(010)-oriented triclinic Cu1 K1 Na1 O10 Si4 surface [P-1, #2], O termination above O by r2SCAN meta-GGA -> depth of empty surface states below the conduction band minimum 1.37 eV, azimuthally averaged tensile surface stress 0.5 N/m
(10-1)-oriented monoclinic H2 Mn3 O16 P4 Sr2 surface [P2_1/c, #14], O termination above O and Sr by r²SCAN+U -> depth of empty surface states below the conduction band minimum 0.48 eV, azimuthally averaged tensile surface stress 0.0 N/m